Simulation summary

Calculations on bismuth dioxide (BiO₂) (C2/c, monoclinic) with r²SCAN yield an average phonon frequency of the Bi atoms of 128 cm⁻¹ and an average phonon frequency of the O atoms of 386 cm⁻¹.

With r²SCAN, we obtain for BaPtTeO₆ (P312, trigonal) a stiffness coefficient c11 of 201 GPa, a stiffness coefficient c12 of 109 GPa, a stiffness coefficient c13 of 59.9 GPa, a stiffness coefficient c33 of 122 GPa, a stiffness coefficient c44 of 36.6 GPa and a stiffness coefficient c15 of -13.7 GPa.

Calculations on Th2NAsO (Cm) with r²SCAN yield a me* of 0.75 m_e.

Calculations on YIn₃/6H-SiC(0001) with r²SCAN yield an areal energy density of the interface of 1.23 J/m².

Calculations on intermetallic La₃Mg₉Ag₂ (Immm, orthorhombic) with r²SCAN yield an average volume per atom of 25.6 Å^3/atom.

Calculations on intermetallic PtIn₂ (Fm-3m, cubic) ([110], [001] shear strain component = +4.5%) with GGA-PBEsol yield a lowest zone-center optical phonon frequency (negative if imaginary) of 132.6 cm⁻¹.

With HSE, we obtain for Ba₂La₂Ag₂SeS₅ (Cm, monoclinic) (lattice fixed to that of Sr₂La₂Ag₂SeS₅) a calculated minimum vertical band gap of 1.909 eV.

With r²SCAN, we obtain for intermetallic Sc₆AgIn₃ (P2₁/m, monoclinic) a magnetization M of 0.00 μ_B/atom.

Calculations on CrTeSe₄ (C2/m, monoclinic) with r2SCAN+rVV10 yield a mean Cr on-site force constant of 161 N/m, a mean Te on-site force constant of 146 N/m and a mean Se on-site force constant of 97 N/m.

Calculations on yttrium protactinium carbide (YPaC₂) (R-3m, rhombohedral) with r²SCAN yield a magnetization M of 0.00 μ_B/atom.

With HSE06 + spin-orbit coupling, we obtain for holes in Ba₂TiOF₆ (Cc, monoclinic) an absolute Seebeck coefficient S(T = 300 K) at doping level N = 1e+18 cm⁻³ of 696 μV/K, an absolute Seebeck coefficient S(T = 300 K) at doping level N = 1e+19 cm⁻³ of 497 μV/K, an absolute Seebeck coefficient S(T = 300 K) at doping level N = 1e+20 cm⁻³ of 298 μV/K and an absolute Seebeck coefficient S(T = 300 K) at doping level N = 1e+21 cm⁻³ of 94 μV/K.

With GGA-PBEsol, we obtain for BaSeBr (Immm, orthorhombic) (lattice fixed to that of BaSBr) a K0 of 28 GPa.

With PET-OMat-S (machine-learned potential), we obtain for AgCuHgSiS₄ (I-4, tetragonal) a lowest zone-center optical phonon frequency (negative if imaginary) of 33.66 cm⁻¹, an average lattice thermal conductivity at 300 K of 0.806 W/(m·K), a lattice thermal conductivity perpendicular to the c axis at 300 K of 0.904 W/(m·K), a κph ∥ c at 300 K of 0.612 W/(m·K) and a direction-averaged lattice contribution to the thermal conductivity at 300 K with every element isotopically pure of 0.808 W/(m·K).

With r²SCAN, we obtain for calcite-type ScBO3 (R-3c) a root mean square displacement (RMSD) of boron atoms along a single axis at 0 K of 5.1 pm, a root mean square displacement (RMSD) of boron atoms along a single axis at 300 K of 6.7 pm, a root mean square displacement (RMSD) of oxygen atoms along a single axis at 0 K of 5.4 pm, a root mean square displacement (RMSD) of oxygen atoms along a single axis at 300 K of 7.5 pm, a root mean square displacement (RMSD) of scandium atoms along a single axis at 0 K of 4.1 pm and a root mean square displacement (RMSD) of scandium atoms along a single axis at 300 K of 6.5 pm.

With r2SCAN+U, we obtain for the (001) surface plane of yttrium vanadium oxide (Y₂VO₅) (C2/c, monoclinic) (terminated by YO over O) an E_surf of 1.18 J/m².

With r²SCAN, we obtain for barium nonahydridorhenate (BaReH₉) (Cmcm, orthorhombic) an electron Fröhlich coupling constant of 5.29, a polaron binding energy for electrons of 140 meV, a Frohlich coupling strength for holes of 4.72, a hole polaron stabilization energy of 124 meV and an effective LO phonon energy ħω_LO of 24 meV.

With r²SCAN, we obtain for the 119Sn Mössbauer spectrum of intermetallic Sr₂Ir₄Sn₃Bi (P-4m2, tetragonal) a ⟨δ⟩ relative to CaSnO₃ or SnO₂ of 1.60 mm/s.

Calculations on intermetallic Ca₈La (I4/mmm, tetragonal) with r²SCAN yield an enthalpy of formation of 0.03 eV atom⁻¹.

Calculations on potassium technetium oxide (K₃Tc₄O₁₂) (P4/mmm, tetragonal) with r2SCAN+rVV10 yield an average volume per atom of 11.9 Å^3/atom.

Calculations on MgNi2Al (Fm-3m) with OFR2 yield a density of states within about 0.2 eV of the Fermi energy of 0.592 states/eV per atom and an avg. Fermi velocity vF of 5.547 10⁵ m/s.

With r²SCAN, we obtain for SrAuZn2In (Imm2) an In NQCC (absolute value) of 103 MHz and a position of the highest-frequency peak in the indium NQR spectrum of 16.8 MHz.

Calculations on potassium lead iodide (K₂PbI₄) (Cmmm, orthorhombic) with r2SCAN + spin-orbit coupling yield a spin-orbit-induced spin splitting in the valence band of 0.00 meV, a valence-band linear Rashba/Dresselhaus spin-splitting coefficient of 0.00 eV Å, a conduction-band spin splitting Δc of 0.00 meV and a k-linear conduction-band spin-splitting coefficient of 0.00 eV Å.

Calculations on a gallium interstitial defect (Gaᵢ) in diindium pentatelluride(I) with r2SCAN+rVV10, against HSE06's band edges yield a donor depth below Ec of 0.63 eV, an acceptor ionization energy ΔEA from the valence band edge of 0.92 eV and a deepest defect energy level (above the VBM or below the CBM, whichever is closer) of 0.63 eV.

With r2SCAN+rVV10, we obtain for potassium zinc chromium telluride (KZnCrTe₃) (P2₁/m, monoclinic) a tellurium 5s occupation number per atom of 1.8, a centre of gravity of the occupied Te 5s states with respect to the top of the valence band of -11.18 eV, a tellurium 5p occupation number per atom of 4.8 and a centre of gravity of the occupied Te 5p states with respect to the top of the valence band of -2.59 eV.

Calculations on intermetallic Sc₆CrGa₂ (P-62m, hexagonal) with r²SCAN yield a CIELAB lightness L* of 71, a color coordinate a* of 4, a b* (CIELAB color) of 3 and a chroma (C*ab) of 5.

With r2SCAN+U, we obtain for rubidium yttrium neptunium oxide (Rb₄YNp₃O₁₂) (I4/mmm, tetragonal) an enthalpy of formation of -2.93 eV atom⁻¹.

With r²SCAN, we obtain for CuRhSiS4 (Imma) a specific heat at constant volume at 298 K of 0.461 kJ/(kg K).

Calculations on RuRhInSb4 (P21/c) with r2SCAN+rVV10 yield an enthalpy of formation of -0.20 eV atom⁻¹.

With HSE, we obtain for UTeS (Pnma, orthorhombic) a calculated electronic band gap of 0.43 eV.

Calculations on Tb2S3 (Pnma) with r²SCAN yield an average volume per atom of 21.8 Å^3/atom.

Calculations on Ga₄NP₂As (Cm, monoclinic) with r²SCAN yield a unit cell dimension a of 12.31 angstrom, a lattice parameter b of 3.735 angstrom, a lattice constant c of 6.466 angstrom, a density of 4.882 g/cm3, an average nearest-neighbour interatomic distance of 2.176 angstrom and a β angle of the conventional unit cell of 100.5 deg.

Calculations on aluminum indium sulfide (Al₃InS₆) (Cm, monoclinic) (biaxially strained by +3% in the (001) plane) with GGA-PBEsol yield a lowest zone-center optical phonon frequency (negative if imaginary) of 61.97 cm⁻¹, a one-third of the trace of the high-frequency dielectric tensor of 4.429 and a polarization-averaged long-wavelength refractive index of 2.105.